Computed values

At the r2SCAN level, trigonal Ba3CaTe2O9 (No. 164) shows a unit cell volume (Z = 1) of 230.1 Å³ and a volume per atom of 15.34 Å³.
According to r2SCAN, orthorhombic CaSrZnBi2 (No. 36) has a unit cell volume (20 atoms) of 648.5 Å³ and a volume per atom of 32.43 Å³.
At the PBEsol level, rhombohedral Ti4FeIr2Cu (No. 166) shows a unit cell volume (hexagonal axes, 24 atoms) of 335.3 Å³.
According to r2SCAN, LaTmO3 (Pnma) has a unit cell volume (Z = 4) of 294.4 Å³ and a volume per atom of 14.72 Å³.
At the r2SCAN level, cubic Mg3Sn (No. 221) shows a unit cell volume of 87.94 Å³, a number of atoms in the cell of 4 and a volume per atom of 21.99 Å³.
According to r2SCAN, hexagonal ZnNbF6 (No. 194) has a unit cell volume (16 atoms) of 256.2 Å³.
According to r2SCAN, B11 ZrAg (P4/nmm) has a unit cell volume (Z = 2) of 80.00 Å³.
At the r2SCAN+U+rVV10 level, orthorhombic Li2MnBr4 (No. 65) shows a unit cell volume of 324.8 Å³ and a number of formula units Z of 2.